DFT results

| Crystal | Space group | System | Method | Remark | Result |
|---|---|---|---|---|---|
| In3GaAs3Sb | #6 | uniaxial strain ε = +0.75% along [001] | PET-OMat-S (machine-learned potential) | - | total energy per atom referenced to zero strain 0.346 meV/atom; axial stress under uniaxial loading (tensile positive) 0.498 GPa |
| BaCaIn2Al2Te8 | P422 | -3% biaxial strain in the (001) plane | DFT (PBEsol) | - | total energy per atom referenced to zero strain 10.78 meV/atom; avg. in-plane stress (+ = tension) -1.807 GPa |
| Cu4Ag2Al9 | #12 | uniaxial strain ε = +0.75% along [010] | CHGNet 0.3.0 (machine-learned potential) | - | total energy per atom referenced to zero strain 0.163 meV/atom; axial stress under uniaxial loading (tensile positive) 0.437 GPa |
| CdI2-type HfSe2 | - | uniaxial strain ε = -1% along [0001] | rev-vdW-DF2 | - | total energy per atom referenced to zero strain 0.633 meV/atom; axial stress under uniaxial loading (tensile positive) -0.429 GPa |
| LaZnPO | #166 | -4.5% strain along [11-20], no Poisson relaxation | MACE-MPA-0 (machine-learned potential) | - | total energy per atom referenced to zero strain 20.86 meV/atom; axial stress under uniaxial loading (tensile positive) -8.308 GPa |
| RbNaCdF6 | #149 | shear strain of +4.5% between the [11-20] and [0001] directions | HSEsol | doubtful: the cells may differ in a second way, such as a distortion that only some of them made, so their differences needn't come from the stated change | total energy per atom referenced to zero strain -17.36 meV/atom; τ_shear 0.271 GPa |
| Rh10SnPb | #12 | uniaxial strain ε = +2% along [100] | PET-OMat-S (machine-learned potential) | - | total energy per atom referenced to zero strain 3.532 meV/atom; axial stress under uniaxial loading (tensile positive) 3.738 GPa |
| TaMo4 | #87 | (001) in-plane biaxial strain of +3.6% | CHGNet 0.3.0 (machine-learned potential) | - | total energy per atom referenced to zero strain 24.67 meV/atom; avg. in-plane stress (+ = tension) 6.134 GPa |